Simulation summary

Compound  Symmetry  Functional  Result
MgZn3O4  Pm-3m  SevenNet-l3i5 (machine-learned potential)  unit cell volume (8 atoms) 80.68 Å³
Zr₃Os₄Ga₈  Fm3̄m  DFT (r2SCAN)  cell volume V 1913 Å³; number of atoms in the cell 120; volume per atom 15.94 Å³
Ga3Al2AsSb4  Imm2  DFT (PBEsol)  unit cell volume (20 atoms) 550.3 Å³
CaLaRh₄Ge₄  P4/mmm  HSEsol  unit cell volume (Z = 1) 176.5 Å³
TiVRhGa  F4̄3m  DFT (r2SCAN)  unit-cell volume (16 atoms) 230.6 Å³
BaYAgTe₃  Cmcm  r²SCAN+rVV10  volume of the unit cell (Z = 4) 769.2 Å³
1T-Li₂NiO₂  -  WC  unit cell volume 41.86 Å³; number of formula units Z 1
Sc₂SiSe  R3̄m  r²SCAN-L  cell volume (hexagonal axes, 12 atoms) 246.5 Å³
Th₃Pt₃Bi₄  I4̄3d  DFT (PBE)  conventional cell volume (40 atoms) 1041 Å³
Sn₅Te₆  R3̄m  r²SCAN+rVV10  unit cell volume (hexagonal axes) 1050 Å³; number of formula units Z 3; volume per atom 31.81 Å³
CoAlCl6  C2/m  rev-vdW-DF2  cell volume V 672.7 Å³; number of formula units Z 4; volume per atom 21.02 Å³
YScO₃  P3m1  MACE-MPA-0+D3(BJ) (machine-learned potential)  volume of the unit cell 61.88 Å³; number of atoms in the cell 5
double perovskite Cs₂KInF₆  -  DFT (r2SCAN)  volume of the conventional unit cell (Z = 4) 794.4 Å³
Ru₉Pt  P6̄m2  GFN1-xTB (tight binding)  cell volume (Z = 1) 145.7 Å³
Ti4Cu  I4/mmm  DFT (PBEsol)  unit-cell volume (Z = 2) 155.2 Å³
MnFeNiGa  F4̄3m  DFT (PBEsol)  unit-cell volume (16 atoms) 181.9 Å³